Calculated properties

rhombohedral strontium hexafluoroplumbate(IV) (SrPbF6) (space group R-3) was studied in DFT (r2SCAN), where its lowest optical phonon at the zone centre (negative if imaginary) equals 69.19 cm⁻¹, its mean electronic relative permittivity equals 2.035, its long-wavelength refractive index (mean over directions) equals 1.427 and its birefringence (extraordinary less ordinary index) equals 0.012.
BaCu2O2 (space group I41/amd) (+1.5% shear strain between [100] and [001]) was studied in DFT-PBEsol, where its lowest optical phonon at the zone centre (negative if imaginary) equals 46.05 cm⁻¹.
tetragonal ReK2RbO4 (space group I-4) was studied in DFT (r2SCAN), where its lowest optical phonon at the zone centre (negative if imaginary) equals 79.95 cm⁻¹.
rhombohedral InCdPSe (space group R3m) was studied in DFT (LDA), where its lowest optical phonon at the zone centre (negative if imaginary) equals 41.27 cm⁻¹.
triclinic Al4Te3SeAt4 (space group P1) was studied in rVV10, where its lowest optical phonon at the zone centre (negative if imaginary) equals 22.71 cm⁻¹.
Within DFT (r2SCAN), MgHg2Pb2S5 (space group Imm2) is found to have a lowest optical phonon at the zone centre (negative if imaginary) of -48.08 cm⁻¹.
hexagonal Ag2Hf (space group P6/mmm) was studied in HISS, where its lowest optical phonon at the zone centre (negative if imaginary) equals 50.97 cm⁻¹.
Within PET-OMat-S (machine-learned potential), orthorhombic AlIn5N6 (space group Cmmm) is found to have a lowest optical phonon at the zone centre (negative if imaginary) of -253.9 cm⁻¹.
GeSi11 (space group P-4m2) was studied in PET-OMat-S (machine-learned potential), where its lowest optical phonon at the zone centre (negative if imaginary) equals 86.80 cm⁻¹, its mean lattice thermal conductivity at 300 K equals 65.75 W/(m K), its lattice thermal conductivity across the c axis at 300 K equals 77.77 W/(m K), its lattice thermal conductivity along the c axis at 300 K equals 41.71 W/(m K) and its mean lattice thermal conductivity at 300 K with a single isotope of each element equals 71.15 W/(m K).
Within DFT-PBEsol, tetragonal LiNaFr2Se2 (space group P-4m2) is found to have a lowest optical phonon at the zone centre (negative if imaginary) of 39.75 cm⁻¹, a mean electronic relative permittivity of 4.753 and a long-wavelength refractive index (mean over directions) of 2.180.
Within DFT (r2SCAN), BaZn2GaSi (space group I4mm) is found to have a lowest optical phonon at the zone centre (negative if imaginary) of 78.39 cm⁻¹.
Within MACE-MPA-0 (machine-learned potential), cubic SnTiBa2Se6 (space group Fm-3m) is found to have a lowest optical phonon at the zone centre (negative if imaginary) of -92.30 cm⁻¹.
Within rVV10, trigonal TeAsBr (space group P3m1) is found to have a lowest optical phonon at the zone centre (negative if imaginary) of 72.44 cm⁻¹.
tetragonal FeLaGe3 (space group I4mm) (-1.5% isotropic strain within the (001) plane) was studied in SevenNet-0 (machine-learned potential), where its lowest optical phonon at the zone centre (negative if imaginary) equals 82.23 cm⁻¹.
Within HISS, tetragonal Cu2NiTa (space group P4mm) is found to have a lowest optical phonon at the zone centre (negative if imaginary) of 123.1 cm⁻¹.
Nb2C (space group P-3m1) (+2.4% biaxial strain in the (10-10) plane, other dimensions held) was studied in DFT (r2SCAN), where its lowest optical phonon at the zone centre (negative if imaginary) equals 136.1 cm⁻¹.
tetragonal TiSnGe2Te2 (space group P4mm) (under uniaxial strain of +1.2% in the [001] direction) was studied in DFT-PBEsol, where its lowest optical phonon at the zone centre (negative if imaginary) equals 37.72 cm⁻¹.
tetragonal CdPt3 (space group P4/mmm) was studied in DFT-PBEsol, where its lowest optical phonon at the zone centre (negative if imaginary) equals 69.23 cm⁻¹, its resistivity from phonons at 300 K (in the basal plane) equals 10.94 μΩ cm, its resistivity from phonons at 300 K (along c) equals 29.65 μΩ cm, its electron-phonon coupling constant λ equals 0.417 and its electrons' mean free path at 300 K equals 7.337 nm.
AlCo3Pt2 (space group P2/m) (on the lattice of FeCo3Pt2) was studied in DFT-PBEsol, where its lowest optical phonon at the zone centre (negative if imaginary) equals 65.34 cm⁻¹.
Within DFT-PBEsol, tetragonal CuRbSi2 (space group P4_2/mmc) (remark: doubtful: it relaxed to a cell whose proportions differ from the given one's by over 8%) is found to have a lowest optical phonon at the zone centre (negative if imaginary) of -70.10 cm⁻¹.
orthorhombic NiIrSi2 (space group Pmm2) was studied in DFT-PBEsol, where its lowest optical phonon at the zone centre (negative if imaginary) equals 128.1 cm⁻¹, its electron-phonon coupling constant λ equals 0.514 and its electrons' mean free path at 300 K equals 8.405 nm.
Within DFT-PBEsol, monoclinic SnSiC (space group Cm) is found to have a lowest optical phonon at the zone centre (negative if imaginary) of 75.16 cm⁻¹.
Within DFT-PBEsol, tetragonal Ta2SrBaO6 (space group P4/mmm) is found to have a lowest optical phonon at the zone centre (negative if imaginary) of 74.68 cm⁻¹, a resistivity from phonons at 300 K (in the basal plane) of 9.427 μΩ cm, a resistivity from phonons at 300 K (along c) of 9.341 μΩ cm, an electron-phonon coupling constant λ of 0.232 and an electrons' mean free path at 300 K of 16.17 nm.
Within DFT-PBEsol, tetragonal Zn2Hg3Te5 (space group I-4m2) (under uniaxial strain of +1.2% in the [001] direction) is found to have a lowest optical phonon at the zone centre (negative if imaginary) of 19.86 cm⁻¹.